optPBE-vdW predicts that PbS$_{2}$ (lead disulfide) (Fd$\bar{3}$m) has a unit-cell volume of 1308 Å³, a number of atoms in the cell of 48 and a volume per atom of 27.25 Å³. r²SCAN gives Mn$_{2}$PtAl (I$\bar{4}$m2) a unit-cell volume of 114.7 Å³, a number of formula units Z of 2 and a volume per atom of 14.34 Å³. PET-OMat-S (machine-learned potential) gives Mg$_{4}$STe$_{3}$ (Cm) a unit-cell volume (16 atoms) of 502.8 Å³ and a volume per atom of 31.42 Å³. MACE-MPA-0 (machine-learned potential) predicts that KRb3Li2Bi2 (Pm) has a unit-cell volume (8 atoms) of 326.9 Å³ and a volume per atom of 40.86 Å³. SevenNet-l3i5 (machine-learned potential) predicts that MgZn3O4 (Pm) has a unit-cell volume of 98.97 Å³, a number of atoms in the cell of 8 and a volume per atom of 12.37 Å³. SevenNet-0+D3(BJ) (machine-learned potential) predicts that In3GaO6 (R3) has a unit-cell volume (hexagonal axes) of 365.7 Å³, a number of formula units Z of 3 and a volume per atom of 12.19 Å³. r²SCAN gives NaLaOsH$_{6}$ (F$\bar{4}$3m) a unit-cell volume (36 atoms) of 393.1 Å³. GGA-PBEsol predicts that Nb$_{6}$PdAu (Pm$\bar{3}$) has a unit-cell volume (8 atoms) of 136.7 Å³ and a volume per atom of 17.09 Å³.